Calculated properties

Crystal; Symmetry; Theory; Result
TaCoTe₂; P2₁/c, No. 14; r2SCAN + SOC; "orbital moment μ_L of Co for b-axis magnetisation 0.076 Bohr magnetons; orbital moment μ_L of Ta for b-axis magnetisation -0.002 Bohr magnetons"
CuB2C8N8; C2/m; r2SCAN + SOC; "orbital moment μ_L of Cu for b-axis magnetisation 0.027 Bohr magnetons; local orbital moment on Cu with [0.38 0 1] as the spin quantisation axis 0.027 Bohr magnetons"
GaFeMnTa; F4̄3m, No. 216; r2SCAN + SOC; "μ_orb of Ta (spins ∥ a) -0.044 Bohr magnetons; μ_orb of Fe (spins ∥ a) 0.073 Bohr magnetons; μ_orb of Ga (spins ∥ a) 0.003 Bohr magnetons"
NiCo₉Cr₂; P4/mmm, No. 123; r2SCAN + SOC; "orbital magnetic moment of nickel with spins along c 0.041 Bohr magnetons; μ_orb of Ni (spins ∥ a) 0.042 Bohr magnetons"
Fe3Co; Cmme; r2SCAN + SOC; "orbital moment μ_L of Co for b-axis magnetisation 0.071 Bohr magnetons; μ_orb of Co (spins ∥ a) 0.069 Bohr magnetons"
CrSeS; P-6m2; r2SCAN + SOC; orbital magnetic moment of selenium with spins along c 0.003 Bohr magnetons
Pt₉Pd₂Cr; P4/mmm, No. 123; r2SCAN + SOC; "orbital magnetic moment of chromium with spins along c 0.109 Bohr magnetons; μ_orb of Cr (spins ∥ a) 0.139 Bohr magnetons"
AlFeCu₂Sr₂O₇; Ima2, No. 46; r2SCAN + SOC; "orbital magnetic moment of copper with spins along c 0.021 Bohr magnetons; orbital magnetic moment of iron with spins along c 0.013 Bohr magnetons; orbital moment μ_L of Cu for b-axis magnetisation 0.021 Bohr magnetons; orbital moment μ_L of Fe for b-axis magnetisation 0.012 Bohr magnetons"
CrN; Immm, No. 71; r2SCAN + SOC; orbital moment μ_L of Cr for b-axis magnetisation -0.022 Bohr magnetons
Fe₈Zr₃Sc; R3m, No. 160; r2SCAN + SOC; "orbital magnetic moment of scandium with spins along c -0.003 Bohr magnetons; μ_orb of Sc (spins ∥ a) -0.002 Bohr magnetons"
ZnCo₂Mo; P4/mmm, No. 123; r2SCAN + SOC; "orbital magnetic moment of cobalt with spins along c 0.073 Bohr magnetons; μ_orb of Co (spins ∥ a) 0.070 Bohr magnetons"
Sr3Co4Ge4; I-43m; r2SCAN + SOC; μ_orb of Co (spins ∥ a) 0.058 Bohr magnetons